Calculated properties

tetragonal Zr2TiNbSb2 (P-4m2)
functional: r²SCAN
cell volume: 124.5 Å³
number of atoms in the cell: 6

Rb2Hg (Fm-3m)
functional: PBE
volume of the conventional unit cell (12 atoms): 718.6 Å³
volume per atom: 59.88 Å³